First-principles data

Sr3P2As4I4 [P3m1, trigonal] / PET-OMAD-S (machine-learned potential) (remark: doubtful: it relaxed to a cell whose proportions differ from the given one's by over 8%) / unit cell volume 406.3 Å³ / number of atoms in the cell 13
MAX-phase Mo2GaC / PBEsol / unit cell volume 104.1 Å³ / number of formula units Z 2
Sr2AlBiO6 [Fm-3m, cubic] / MACE-MPA-0 (machine-learned potential) / conventional cell volume (Z = 4) 526.3 Å³ / volume per atom 13.16 Å³
In7NAs6 [R3m] / r2SCAN / volume of the unit cell (hexagonal axes, Z = 3) 1115 Å³
Y3ZrO [Pm-3m, cubic] / PBEsol / cell volume V (5 atoms) 108.3 Å³
LiMoOsAl [F-43m, cubic] / MACE-MPA-0 (machine-learned potential) / conventional cell volume (Z = 4) 221.2 Å³
PbVO3(OH) [Pc, monoclinic] / r²SCAN+rVV10 / unit-cell volume 196.1 Å³ / number of atoms in the cell 14
Hf2IrPdSi2 [Pmc21, orthorhombic] / PBEsol / unit-cell volume (12 atoms) 187.3 Å³
ScB3C [Cmmm, orthorhombic] / r2SCAN / unit-cell volume 197.2 Å³ / number of formula units Z 4 / volume per atom 9.860 Å³
ScGe2SbTe5 [Cm, monoclinic] / ωB97X / unit cell volume 596.5 Å³ / number of atoms in the cell 18
Co3Al2Si3O12 [Ia-3d] / r²SCAN+U+rVV10 / unit cell volume 1491 Å³ / number of formula units Z 8
Ni / OFR2 / conventional cell volume 41.64 Å³ / number of atoms in the cell 4
KRh3Te3 [P31m] / r²SCAN+rVV10 / conventional cell volume (Z = 2) 359.9 Å³ / volume per atom 25.71 Å³
CaAgCuSi2 [F222] / r²SCAN+D3(BJ) / volume of the unit cell 344.5 Å³ / number of formula units Z 4
VRu2HfN4 [P3m1, trigonal] / PBEsol / unit cell volume (8 atoms) 80.05 Å³
MgAl2Se4 [R-3m, rhombohedral] / HSE06+D3 / unit-cell volume (hexagonal axes, 21 atoms) 505.4 Å³ / volume per atom 24.07 Å³
BiSe2 [P-1] / SCAN+rVV10 / unit-cell volume 178.1 Å³ / number of atoms in the cell 6
NaLiNb2O6 [R3, rhombohedral] / MACE-MPA-0 (machine-learned potential) / cell volume (hexagonal axes) 359.7 Å³ / number of atoms in the cell 30
AgAlCl5 [C2/m, monoclinic] / r²SCAN+rVV10 / unit cell volume (Z = 4) 818.2 Å³
TaW7Si16 [I4/mmm, tetragonal] / r2SCAN / unit cell volume 649.4 Å³ / number of atoms in the cell 48 / volume per atom 13.53 Å³
Bi2PtIrO8 [P2/m, monoclinic] / r2SCAN / unit-cell volume (12 atoms) 159.0 Å³
Pt3O8 [R-3, rhombohedral] / PET-OMAD-S (machine-learned potential) / unit-cell volume (hexagonal axes, 33 atoms) 345.5 Å³ / volume per atom 10.47 Å³
CdPbO3 [R-3, rhombohedral] / HISS+SOC / unit cell volume (hexagonal axes) 407.1 Å³ / number of atoms in the cell 30
RbK2I3 [P-3m1, trigonal] / PBEsol / unit-cell volume 269.4 Å³ / number of formula units Z 1